Task: estimate the SevenNet-l3i5 (machine-learned potential) result for Ag2LaSrSi2 (Pmma) (remark: doubtful: it relaxed to a cell whose proportions differ from the given one's by over 8%).
Answer: cell volume 292.0 Å³ and number of atoms in the cell 12

Task: estimate the PBEsol+SOC result for Al2ZrSi (I-4m2).
Answer: cell volume 130.0 Å³ and number of formula units Z 2

Q: What does r²SCAN+rVV10 give for SiP2 (R3)?
A: The cell volume (hexagonal axes) is 568.8 Å³, the number of formula units Z is 12 and the volume per atom is 15.80 Å³.

Q: What does DFT-r2SCAN give for SnAl4Ag3La2 (P-4m2)?
A: The cell volume (Z = 1) is 218.6 Å³.

Q: What does DFT-PBE give for MoNb3N4 (Pm-3m)?
A: The cell volume is 85.11 Å³, the number of formula units Z is 1 and the volume per atom is 10.64 Å³.

Q: What does rev-vdW-DF2 give for Bi4SiTe7 (P-3m1)?
A: The cell volume is 396.5 Å³ and the number of formula units Z is 1.

Task: estimate the PET-OMat-S (machine-learned potential) result for HgAgAsS3 (Cc).
Answer: cell volume (Z = 4) 566.7 Å³ and volume per atom 23.61 Å³

Task: estimate the r²SCAN+rVV10 result for NaCl-type CdSe.
Answer: cell volume 181.9 Å³, number of formula units Z 4 and volume per atom 22.74 Å³

Q: What does SOGGA give for Bi2HgInP2 (Pm)?
A: The cell volume (6 atoms) is 144.8 Å³.

Q: What does PET-OMat-S (machine-learned potential) give for InGa2As3 (P63mc)?
A: The cell volume is 309.2 Å³ and the number of atoms in the cell is 12.

Task: estimate the DFT-r2SCAN result for Mg2ZrAgAuGa2 (P2/m).
Answer: cell volume (Z = 2) 264.9 Å³

Q: What does RPBE give for GeSiO4 (F-43m)?
A: The cell volume is 478.2 Å³ and the number of formula units Z is 4.

Task: estimate the DFT (LDA) result for La3YO4Br2I2 (I4mm).
Answer: cell volume (24 atoms) 523.5 Å³

Task: estimate the DFT-r2SCAN result for Ni9Ge (Pmmm).
Answer: cell volume (10 atoms) 108.2 Å³

Q: What does HISS+SOC give for Zn4SSe2Te (R3m)?
A: The cell volume (hexagonal axes) is 558.7 Å³ and the number of atoms in the cell is 24.

Task: estimate the PET-OMAD-S (machine-learned potential) result for CdNa6Cl8 (Fm-3m).
Answer: cell volume (60 atoms) 1413 Å³ and volume per atom 23.56 Å³

Task: estimate the DFT-PBEsol result for In6SbAs4P (Cm).
Answer: cell volume 688.6 Å³ and number of atoms in the cell 24

Task: estimate the DFT (LDA) result for AlInZnZr (Pmmm).
Answer: cell volume (Z = 1) 69.52 Å³ and volume per atom 17.38 Å³

Task: estimate the DFT-r2SCAN result for cubic ZnRbF3.
Answer: cell volume (Z = 1) 69.43 Å³

Q: What does DFT-PBE give for Cu4CsAs3 (P4/mmm)?
A: The cell volume (8 atoms) is 171.3 Å³.

Q: What does DFT (LDA) give for AlRh (R-3m)?
A: The cell volume (hexagonal axes, 6 atoms) is 77.06 Å³.

Task: estimate the DFT-PBEsol result for Fe13Sn3 (Pm-3m).
Answer: cell volume (Z = 1) 200.7 Å³

Task: estimate the PET-MAD-S 1.6 (machine-learned potential) result for Zn2NaKP2 (P4mm).
Answer: cell volume 126.3 Å³ and number of atoms in the cell 6

Task: estimate the rigid-ion Morse (force field) result for Li2SiO3 (Cmc21).
Answer: cell volume (24 atoms) 240.4 Å³